[DFT (r2SCAN)] TiAu4 (space group I4/mmm, #139) (remark: doubtful: it relaxed to a cell whose proportions differ from the given one's by over 8%): volume of the conventional unit cell = 185.1 Å³, number of atoms in the cell = 10
[PBEsol+D3(BJ)] Cs2RbKF4 (space group P2/m, #10): volume of the conventional unit cell = 178.9 Å³, number of atoms in the cell = 8, volume per atom = 22.36 Å³
[DFT (r2SCAN)] rock-salt InTe: volume of the conventional unit cell = 241.5 Å³, number of atoms in the cell = 8
[DFT-PBEsol] TaNb5N6 (space group Imm2, #44): volume of the conventional unit cell (24 atoms) = 255.5 Å³
[SG4] CuW8 (space group I4/mmm, #139): volume of the conventional unit cell (18 atoms) = 277.2 Å³
[PET-OMAD-S (machine-learned potential)] Cd2PbSnS4 (space group Cmmm, #65): volume of the conventional unit cell (16 atoms) = 354.1 Å³
[DFT-PBEsol] purple plague (AuAl2): volume of the conventional unit cell = 216.4 Å³, number of atoms in the cell = 12
[DFT (r2SCAN)] MgPd2In3 (space group P6/mmm, #191): volume of the conventional unit cell = 127.3 Å³, number of formula units Z = 1
[DFT-PBEsol] ErAgSi (space group P-62m, #189): volume of the conventional unit cell = 172.7 Å³, number of formula units Z = 3, volume per atom = 19.19 Å³
[rVV10] NbSn2Te3SSe2 (space group Cm): volume of the conventional unit cell = 533.4 Å³, number of atoms in the cell = 18
[DFT-PBEsol] La3SnO (space group Pm-3m, #221): volume of the conventional unit cell (Z = 1) = 124.3 Å³
[DFT-PBEsol] Rb2Te5 (space group C2/m, #12): volume of the conventional unit cell (Z = 2) = 529.5 Å³
[DFT-PBEsol] CdAsP (space group P3m1, #156): volume of the conventional unit cell = 58.94 Å³, number of formula units Z = 1
[r²SCAN+rVV10] K5NaI6 (space group C2/m, #12): volume of the conventional unit cell (24 atoms) = 989.5 Å³, volume per atom = 41.23 Å³
[PET-OMat-S (machine-learned potential)] Ta2InC (space group R3m, #160): volume of the conventional unit cell (hexagonal axes, 12 atoms) = 189.2 Å³
[DFT (r2SCAN)] Ba2AlB4O9Cl (space group P4_2nm, #102): volume of the conventional unit cell (68 atoms) = 1004 Å³, volume per atom = 14.76 Å³